Computed values

According to DFT-r2SCAN, the scandium cobalt germanide Sc₄Co₄Ge₇ in I4/mmm has a total magnetic moment of 0.00 μB/formula unit.
At the r²SCAN+rVV10 level, K₂SnGeF₆ in Pm shows a magnetic moment of 0.00 μB/formula unit.
According to DFT-r2SCAN, SrGeVO4 in Pnma has a total magnetic moment of 0.00 μB/formula unit.
At the DFT-r2SCAN level, the actinium indium chromium sulfide Ac₂InCrS₆ in P2₁/c shows a net moment per formula unit of 3.0 μB.